Crystal & Space group & Case & Functional & Result & expt. \\
\hline
orthorhombic LuBiSe3 & Pnma, no. 62 & - & r2SCAN+rVV10 & ρ_calc 8.04 g/cm^3; atomization energy per atom 4.22 eV/atom & - \\
tetragonal Gd2CuO4 (gadolinium cuprate) & I4/mmm, no. 139 & - & r2SCAN meta-GGA & ρ_calc 8.22 g/cm^3; decomposition energy (negative if stable) 0 meV per atom; atomization energy per atom 6.20 eV/atom & - \\
PI5Cl3 & P-1 & - & r2SCAN+D4 & ρ_calc 3.51 g/cm^3 & - \\
rhombohedral Tl3AuSe2 & R-3c, no. 167 & - & r2SCAN+rVV10 & ρ_calc 8.58 g/cm^3; atomization energy per atom 3.00 eV/atom & - \\
Tl2Zn3Se4 & C222 & - & r2SCAN+rVV10 & ρ_calc 6.89 g/cm^3; decomposition energy (negative if stable) 69 meV per atom; atomization energy per atom 2.91 eV/atom & - \\
ThV2O6(SeO3) & Pbcm & - & r2SCAN meta-GGA & ρ_calc 5.18 g/cm^3; decomposition energy (negative if stable) 6 meV per atom; atomization energy per atom 5.86 eV/atom & - \\
cubic Cu3AlS4 & P-43m, no. 215 & - & r2SCAN+rVV10 & ρ_calc 4.06 g/cm^3; decomposition energy (negative if stable) 3 meV per atom; atomization energy per atom 4.18 eV/atom; DOS at E_F 0.71 per eV per atom & - \\
MnVO4 & I41md & - & PBE+U & ρ_calc 4.48 g/cm^3 & - \\
ThCr2Si2-type CeNi2As2 & - & - & r2SCAN meta-GGA & ρ_calc 8.08 g/cm^3; decomposition energy (negative if stable) 39 meV per atom; atomization energy per atom 4.67 eV/atom; DOS at E_F 0.39 per eV per atom & - \\
ZrIn4 & Cmmm & - & r2SCAN meta-GGA & ρ_calc 7.86 g/cm^3; atomization energy per atom 3.24 eV/atom; DOS at E_F 0.57 per eV per atom & - \\
orthorhombic TiNbN3 & Cmcm, no. 63 & - & r2SCAN meta-GGA & ρ_calc 6.11 g/cm^3; atomization energy per atom 6.39 eV/atom; DOS at E_F 0.08 per eV per atom & - \\
hexagonal OsIrB2 & P-6m2, no. 187 & - & r2SCAN meta-GGA & ρ_calc 15.98 g/cm^3; decomposition energy (negative if stable) 34 meV per atom; atomization energy per atom 7.13 eV/atom; DOS at E_F 0.33 per eV per atom & - \\
monoclinic Ca3Ag7Ga2 & C2/m, no. 12 & without spin polarization & r2SCAN meta-GGA & ρ_calc 6.80 g/cm^3; atomization energy per atom 2.95 eV/atom; DOS at E_F 0.421 per eV per atom & - \\
rhombohedral CsYZnTe3 & R3m, no. 160 & - & r2SCAN meta-GGA & ρ_calc 5.15 g/cm^3; decomposition energy (negative if stable) 63 meV per atom; atomization energy per atom 3.44 eV/atom & CsYZnTe3 (orthorhombic, Cmcm): density = 5.229 g/cm³ (153 K, calculated from X-ray cell) \\
orthorhombic UCrC2 & Pnma, no. 62 & - & r2SCAN meta-GGA & ρ_calc 11.12 g/cm^3; decomposition energy (negative if stable) 15 meV per atom; atomization energy per atom 6.25 eV/atom; DOS at E_F 0.42 per eV per atom & - \\
CsCl-type CsBr & Pm-3m & - & r2SCAN+rVV10 & ρ_calc 4.57 g/cm^3; decomposition energy (negative if stable) -334 meV per atom; atomization energy per atom 3.19 eV/atom & density = 4.44 g/cm³ (cubic), cohesive energy = 139.7 kcal/mol \\